First-principles data

Calculations on cesium lanthanum cerium sulfide (Cs₂La₂CeS₆) in C2/m with r2SCAN+rVV10 yield a cesium phonon band centre of 57 cm-1, a lanthanum phonon band centre of 110 cm-1, a cerium phonon band centre of 130 cm-1 and a sulfur phonon band centre of 199 cm-1.
Calculations on epsilon-diiron nitride in P3̄1m with r2SCAN yield an iron phonon band centre of 197 cm-1 and a nitrogen phonon band centre of 474 cm-1.
With r2SCAN+U, we obtain for MgTiW(PO4)3 in Cc a magnesium phonon band centre of 241 cm-1, a titanium phonon band centre of 299 cm-1, a tungsten phonon band centre of 177 cm-1, a phosphorus phonon band centre of 652 cm-1 and an oxygen phonon band centre of 512 cm-1.
With r2SCAN, we obtain for NaAlH4 in I41/a a sodium phonon band centre of 136 cm-1, an aluminum phonon band centre of 247 cm-1 and a hydrogen phonon band centre of 1029 cm-1.
Calculations on RbGaSbH in P3m1 with r2SCAN+rVV10 yield a rubidium phonon band centre of 74 cm-1, a gallium phonon band centre of 154 cm-1, an antimony phonon band centre of 112 cm-1 and a hydrogen phonon band centre of 1030 cm-1.
Calculations on bismuth iron oxide (Bi₅Fe₂O₁₂) in C2/m with r2SCAN+U yield a bismuth phonon band centre of 108 cm-1, an iron phonon band centre of 242 cm-1 and an oxygen phonon band centre of 342 cm-1.
With r2SCAN, we obtain for barium silver fluoride (BaAgF₄) in I4/mcm a silver phonon band centre of 143 cm-1, a barium phonon band centre of 107 cm-1 and a fluorine phonon band centre of 237 cm-1.
Calculations on Ca5TaN5 in Pbcm with r2SCAN yield a calcium phonon band centre of 216 cm-1, a tantalum phonon band centre of 188 cm-1 and a nitrogen phonon band centre of 435 cm-1.